DFT results

compound & symmetry & system & method & remark & theoretical band gap E$_g$ [eV] \\
\hline
MoPd6Al & P4/mmm & - & r²SCAN & - & 0.00 \\
ordered Na$_{0.5}$Li$_{0.5}$O & Cmmm, no. 65 & - & HSE & - & 4.40 \\
Li2BaMg2Si2 & R-3m & - & HSE & - & 0.00 \\
RbTiSe$_2$ (001) surface & C2/c, no. 15 & 5.5 Å thick film & GGA-PBEsol & doubtful: the gap is so narrow that the bands may be crossed or inverted & 0.07 \\
ZrNbCAs & P-3m1, no. 164 & P-3m1 ordering, 15% unlike pairs & HSE & - & 0.00 \\
Rb$_2$MgMnF$_6$ & P4/mmm, no. 123 & - & HSE & not the ground state & 5.14 \\
Pb$_4$SnSTe$_4$ & R-3m, no. 166 & - & HSE & - & 0.74 \\
MgBeAl$_2$Si$_2$N$_6$ & P1, no. 1 & - & r2SCAN0 & - & 7.24 \\
LiPd$_2$Al$_4$ & R-3m, no. 166 & - & r²SCAN & - & 0.00 \\
strontium zinc tungstate & P2$_1$/c, no. 14 & - & HSE & - & 4.61 \\
K$_3$GeF$_7$ & P4/mbm, no. 127 & - & HSE & - & 7.20 \\
Ba$_2$IrPdN & P4/mmm, no. 123 & - & HSE & - & 0.00 \\
Pb$_3$Cd$_2$Se$_2$Te$_3$ & R3m, no. 160 & - & rSCAN & - & 0.49 \\
Fr$_2$Se$_3$ & Cmc2$_1$, no. 36 & - & HSE & - & 1.64 \\
C$_6$H$_{10}$O$_3$N$_2$·H$_2$O & P1, no. 1 & - & HSE & - & 5.95 \\
C10H6O2S2 & P21/c & - & HSE & - & 2.81 \\